DFT results

crystal, space group, case, method, remark, result
Ga2Cu2Te3S, C2, -, r2SCAN+rVV10, -, principal component of the electric field gradient at the copper site -1.93 ×10²¹ V/m²; Cu quadrupolar asymmetry parameter η_Q 0.82; magnitude of C_Q(Cu) 10.2 MHz; highest Cu NQR frequency 5.67 MHz; principal component of the electric field gradient at the gallium site -0.85 ×10²¹ V/m²; Ga quadrupolar asymmetry parameter η_Q 0.88
Ti2Rh4SiGe, Cmmm, "+1.5% biaxial strain in the (001) plane, other dimensions held", r2SCAN, -, computed electronic band gap 0.00 eV
NiGeS, Pbca, -, Boltzmann equation in r2SCAN+rVV10, without scattering by electrons, "ratio of largest to smallest principal lattice thermal conductivity at 300 K from the phonon Boltzmann equation at the r²SCAN level 1.26; r2SCAN BTE phonon thermal conductivity κ_ph in the direction of poorest heat conduction at 300 K 13.31 W/(m·K); r2SCAN BTE lattice thermal conductivity at 300 K, averaged over x, y and z 15.03 W/(m·K)"
In4P2AsSb, I-42m, -, PET-OMAD-S (machine-learned potential), -, lowest zone-center optical phonon frequency (negative if imaginary) 52.88 cm⁻¹; average κ_L at 300 K 13.80 W/(m·K); lattice thermal conductivity perpendicular to the c axis at 300 K 14.54 W/(m·K); lattice contribution to the c-axis thermal conductivity at 300 K 12.32 W/(m·K); isotropic average of the lattice thermal conductivity tensor at 300 K in the absence of isotopic disorder 13.84 W/(m·K)
La4GeAs2S, P2/m, -, r2SCAN+rVV10, -, single-crystal elastic constant C11 124 GPa; single-crystal elastic constant C12 37.6 GPa; single-crystal elastic constant C13 48.7 GPa; single-crystal elastic constant C22 119 GPa; single-crystal elastic constant C23 51.6 GPa; single-crystal elastic constant C33 110 GPa
Sr3Ag2Sn4 intermetallic, C2/m, -, r2SCAN, -, position of the reflectivity dip 650 nm; reflectance R(λ_dip) 39 %
inverse spinel In2MgS4, Imma, using the r²SCAN-relaxed structure, LAK, -, computed minimum direct energy gap 1.98 eV
lead oxide PbO2, C2/m, +2% [010] uniaxial strain, HSE06, doubtful, "computed direct gap E_g,dir 0.968 eV"